Computed values

Within SOGGA, orthorhombic W3SiO8 in #71 is found to have a unit cell volume of 242.4 Å³ and a number of atoms in the cell of 24.

monoclinic IrNiGe2 in #12 was studied in r²SCAN, where its unit cell volume equals 235.2 Å³ and its number of atoms in the cell equals 16.

triclinic MoLiS2 in #2 was studied in r²SCAN+rVV10, where its unit cell volume equals 243.7 Å³, its number of atoms in the cell equals 16 and its volume per atom equals 15.23 Å³.

Within LDA, rhombohedral Nb3Se2 in #166 is found to have a unit cell volume (hexagonal axes) of 266.1 Å³ and a number of atoms in the cell of 15.

Within HSE, Cu3AlNi2O6 in C2/m is found to have a unit cell volume of 245.4 Å³ and a number of formula units Z of 2.

Within r²SCAN, trigonal HgAsSb in #156 (remark: doubtful: it relaxed to a cell whose proportions differ from the given one's by over 8%) is found to have a unit cell volume (Z = 1) of 81.66 Å³.

Within GGA-PBEsol, tetragonal Na2KSbO4 in #121 is found to have a unit cell volume (Z = 2) of 260.9 Å³ and a volume per atom of 16.30 Å³.

tetragonal PdTiHf in #129 was studied in HSE, where its unit cell volume (Z = 2) equals 106.1 Å³.

cubic GeTe in #225 was studied in GGA-PBE, where its unit cell volume equals 217.5 Å³, its number of formula units Z equals 4 and its volume per atom equals 27.18 Å³.

Hf2PtNiGe2 in P-4m2 was studied in SevenNet-l3i5+D3(BJ) (machine-learned potential), where its unit cell volume (6 atoms) equals 106.6 Å³ and its volume per atom equals 17.76 Å³.

Within PET-MAD (a learned potential that was trained on r²SCAN), at its own relaxed structure and not DFT's, L12 Cu3Pd is found to have a unit cell volume (Z = 1) of 49.44 Å³.

Within PET-OMat-S (machine-learned potential), monoclinic Fe3MnCa2C4 in #5 is found to have a unit cell volume (20 atoms) of 226.4 Å³.

Within GGA-PBEsol, NaCl-type NaBr is found to have a unit cell volume (8 atoms) of 207.0 Å³ and a volume per atom of 25.88 Å³.

Nb in Fm-3m was studied in LDA, where its unit cell volume equals 70.74 Å³, its number of atoms in the cell equals 4 and its volume per atom equals 17.69 Å³.

Sc4AlN5 in R-3m was studied in MACE-MPA-0 (machine-learned potential), where its unit cell volume (hexagonal axes) equals 326.9 Å³ and its number of formula units Z equals 3.

Within r²SCAN, tetragonal Sn2Cd2Se3Te in #99 is found to have a unit cell volume of 212.2 Å³ and a number of formula units Z of 1.

tetragonal NiBa2O3F in #129 was studied in r²SCAN+rVV10, where its unit cell volume equals 210.7 Å³ and its number of atoms in the cell equals 14.

orthorhombic CuCoTa in #74 was studied in EAM (force field), where its unit cell volume (Z = 4) equals 158.0 Å³.

Hg2Mg3STe4 in Cm was studied in MACE-MPA-0 (machine-learned potential), where its unit cell volume equals 674.1 Å³ and its number of atoms in the cell equals 20.

tetragonal Mg2BaSi2 in #139 was studied in optB88-vdW, where its unit cell volume (Z = 2) equals 240.7 Å³ and its volume per atom equals 24.07 Å³.

trigonal Pt2TlSe3 in #164 was studied in r²SCAN+rVV10, where its unit cell volume equals 276.2 Å³ and its number of atoms in the cell equals 12.

Within GFN1-xTB (tight binding), monoclinic Zr2Se3S in #4 is found to have a unit cell volume of 268.8 Å³ and a number of formula units Z of 2.

CuV2S4 in Fd-3m was studied in HSE06+D3, where its unit cell volume equals 932.4 Å³ and its number of atoms in the cell equals 56.

Within GGA-PBEsol, tetragonal BiCs2OF5 in #107 is found to have a unit cell volume (18 atoms) of 405.2 Å³ and a volume per atom of 22.51 Å³.